- Cl9Cu2HgRb3 (P-3m1, No. 164): r2SCAN+U+rVV10 cell volume V (Z = 1) 365.7 Å³
- Mg2PbSe4Zn (I-42m, No. 121): DFT-PBEsol cell volume V (16 atoms) 443.5 Å³
- C7H5IO2 (P2_1, No. 4): r2SCAN+rVV10+SOC cell volume V (Z = 2) 346.1 Å³
- α-trizinc bis(orthophosphate): DFT-r2SCAN cell volume V (52 atoms) 668.7 Å³